crystal  space group  theory  result
rubidium lanthanum plutonium telluride (Rb<sub>3</sub>La<sub>2</sub>PuTe<sub>6</sub>)  C2/m, no. 12  r2SCAN+rVV10  shortest Pu–Te bond length 3.17 Å; shortest La–Te bond length 3.24 Å; shortest Rb–Te bond length 3.63 Å
Ba2TeSe3  Immm  r2SCAN+rVV10  shortest Te–Se bond length 2.69 Å; shortest Ba–Se bond length 3.21 Å
barium nickel molybdenum oxide (BaNiMo<sub>2</sub>O<sub>8</sub>)  R-3, no. 148  r2SCAN+U  shortest Mo–O bond length 1.76 Å; shortest Ni–O bond length 2.06 Å; shortest Ba–O bond length 3.00 Å
Au-Zn-In compound Au<sub>5</sub>Zn<sub>3</sub>In  P6<sub>3</sub>/mcm, no. 193  r²SCAN  shortest Au–Zn bond length 2.56 Å; shortest Au–In bond length 2.86 Å; NN Au–Au separation 2.87 Å
magnesium cadmium sulfide (Mg<sub>2</sub>CdS<sub>3</sub>)  Fdd2, no. 43  r²SCAN  shortest Mg–S bond length 2.44 Å; shortest Cd–S bond length 2.54 Å
Ba-Ga compound Ba<sub>5</sub>Ga<sub>6</sub>  P6<sub>3</sub>/mcm, no. 193  r²SCAN  NN Ga–Ga separation 2.68 Å; shortest Ba–Ga bond length 3.44 Å
lanthanum iridium carbide (LaIrC<sub>2</sub>)  Cc, no. 9  r²SCAN  NN C–C separation 1.37 Å; shortest Ir–C bond length 2.05 Å; shortest La–C bond length 2.83 Å
Ba3Hf2Se7  I4/mmm  r2SCAN+rVV10  shortest Hf–Se bond length 2.59 Å; shortest Ba–Se bond length 3.20 Å
K2PtU3O12  R-3m  r²SCAN  shortest Pt–O bond length 1.98 Å; shortest U–O bond length 2.00 Å; shortest K–O bond length 3.14 Å
Cr3Si-type V<sub>3</sub>As  -  r²SCAN  NN V–V separation 2.35 Å; shortest V–As bond length 2.63 Å
Y-Ni-Ga compound YNiGa<sub>3</sub>  I-4m2, no. 119  r²SCAN  NN Ga–Ga separation 2.45 Å; shortest Ni–Ga bond length 2.46 Å; shortest Y–Ga bond length 3.10 Å
La2IrPdCu  P4/nmm  r²SCAN  shortest Pd–Cu bond length 2.62 Å; shortest La–Ir bond length 2.75 Å
Sm-Pt-Ga compound SmPtGa  Pnma, no. 62  r²SCAN  shortest Pt–Ga bond length 2.61 Å; shortest Sm–Pt bond length 2.94 Å
La-Ni-Ga compound La<sub>8</sub>NiGa<sub>2</sub>  C2/m, no. 12  r²SCAN  shortest La–Ni bond length 2.97 Å; shortest La–Ga bond length 3.16 Å
LaAu(CO3)2  C2/c  r²SCAN  shortest C–O bond length 1.25 Å; shortest Au–O bond length 2.02 Å; shortest La–O bond length 2.40 Å
potassium praseodymium holmium telluride (K<sub>3</sub>Pr<sub>2</sub>HoTe<sub>6</sub>)  C2/m, no. 12  r2SCAN+rVV10  shortest Ho–Te bond length 3.09 Å; shortest Pr–Te bond length 3.20 Å; shortest K–Te bond length 3.47 Å